Simulation summary

formula & symmetry & method & result \\
\hline
CuNiZr & #63 & r²SCAN & size of the Ni NMR quadrupolar coupling C_Q 10.2 MHz; highest pure quadrupole resonance frequency of nickel 5.40 MHz; zz component of the Cu electric-field-gradient tensor in its principal axis system 5.35 ×10²¹ V/m²; EFG asymmetry parameter η at the Cu site 0.19; size of the Cu NMR quadrupolar coupling C_Q 28.5 MHz; highest pure quadrupole resonance frequency of copper 14.3 MHz \\
Ag2AlMgSe4 & #82 & r2SCAN+rVV10 & size of the Al NMR quadrupolar coupling C_Q 0.667 MHz; highest pure quadrupole resonance frequency of aluminum 0.200 MHz; zz component of the Se electric-field-gradient tensor in its principal axis system -10.0 ×10²¹ V/m²; EFG asymmetry parameter η at the Se site 0.22 \\
Mn3SiTa2 & #194 & r²SCAN & size of the Mn NMR quadrupolar coupling C_Q 32.8 MHz; highest pure quadrupole resonance frequency of manganese 9.20 MHz; zz component of the Si electric-field-gradient tensor in its principal axis system -3.61 ×10²¹ V/m²; EFG asymmetry parameter η at the Si site 0.00 \\
BiLa2Ni & #62 & r2SCAN+rVV10 & size of the Bi NMR quadrupolar coupling C_Q 118 MHz; highest pure quadrupole resonance frequency of bismuth 19.1 MHz \\
Cu2LaSn & #59 & r²SCAN & size of the Cu NMR quadrupolar coupling C_Q 28.2 MHz; highest pure quadrupole resonance frequency of copper 14.2 MHz; zz component of the Sn electric-field-gradient tensor in its principal axis system 2.53 ×10²¹ V/m²; EFG asymmetry parameter η at the Sn site 0.34 \\
Ca3GaMg & #63 & r²SCAN & size of the Ga NMR quadrupolar coupling C_Q 3.40 MHz; highest pure quadrupole resonance frequency of gallium 1.70 MHz \\
ordered Rb1.5Li0.5ThTe3 & #12 & r2SCAN+rVV10 & size of the Th NMR quadrupolar coupling C_Q 322 MHz; highest pure quadrupole resonance frequency of thorium 96.5 MHz \\
BaBr4Li2 & #122 & r2SCAN+rVV10 & size of the Ba NMR quadrupolar coupling C_Q 30.9 MHz; highest pure quadrupole resonance frequency of barium 15.5 MHz; zz component of the Br electric-field-gradient tensor in its principal axis system 7.99 ×10²¹ V/m²; EFG asymmetry parameter η at the Br site 0.69; size of the Br NMR quadrupolar coupling C_Q 59.6 MHz; highest pure quadrupole resonance frequency of bromine 32.1 MHz \\
BiGa2Sb & #122 & r2SCAN+rVV10 & size of the Bi NMR quadrupolar coupling C_Q 1.93 MHz; highest pure quadrupole resonance frequency of bismuth 0.322 MHz; zz component of the Sb electric-field-gradient tensor in its principal axis system 0.13 ×10²¹ V/m²; EFG asymmetry parameter η at the Sb site 0.00; size of the Sb NMR quadrupolar coupling C_Q 1.74 MHz; highest pure quadrupole resonance frequency of antimony 0.523 MHz \\
Au2CaZn4 & #136 & r²SCAN & size of the Zn NMR quadrupolar coupling C_Q 12.6 MHz; highest pure quadrupole resonance frequency of zinc 3.75 MHz \\
Li2Se4SrTh & #10 & r2SCAN+rVV10 & size of the Th NMR quadrupolar coupling C_Q 1153 MHz; highest pure quadrupole resonance frequency of thorium 319 MHz \\
KNaO7P2Zn & #14 & r²SCAN & size of the Na NMR quadrupolar coupling C_Q 2.13 MHz; highest pure quadrupole resonance frequency of sodium 1.22 MHz; zz component of the Zn electric-field-gradient tensor in its principal axis system -2.43 ×10²¹ V/m²; EFG asymmetry parameter η at the Zn site 0.38; size of the Zn NMR quadrupolar coupling C_Q 7.17 MHz; highest pure quadrupole resonance frequency of zinc 2.09 MHz \\
C36H30As2N2O4Pd & #2 & r2SCAN+rVV10 & size of the As NMR quadrupolar coupling C_Q 103 MHz; highest pure quadrupole resonance frequency of arsenic 51.7 MHz \\
Ag2Br8MnPb & #10 & r2SCAN+U+rVV10 & size of the Mn NMR quadrupolar coupling C_Q 13.0 MHz; highest pure quadrupole resonance frequency of manganese 3.66 MHz \\
C4HfZr4 & #87 & r²SCAN & size of the Zr NMR quadrupolar coupling C_Q 27.0 MHz; highest pure quadrupole resonance frequency of zirconium 8.05 MHz; zz component of the C electric-field-gradient tensor in its principal axis system -0.80 ×10²¹ V/m²; EFG asymmetry parameter η at the C site 0.43 \\
Br9Cr2K3Na & #164 & r2SCAN+U+rVV10 & size of the Cr NMR quadrupolar coupling C_Q 19.4 MHz; highest pure quadrupole resonance frequency of chromium 9.68 MHz \\